Computed values

Within r2SCAN+rVV10, Y4Sb2AsSe (P2/m) is found to have an average atomic basin volume of yttrium from Bader analysis of 16.3 Å^3, an average atomic basin volume of antimony from Bader analysis of 40.2 Å^3, an average atomic basin volume of arsenic from Bader analysis of 34.9 Å^3 and an average atomic basin volume of selenium from Bader analysis of 33.3 Å^3.

Within r2SCAN, Y₆Ru₂Bi (Immm) is found to have an average atomic basin volume of yttrium from Bader analysis of 21.3 Å^3, an average atomic basin volume of ruthenium from Bader analysis of 33.8 Å^3 and an average atomic basin volume of bismuth from Bader analysis of 45.9 Å^3.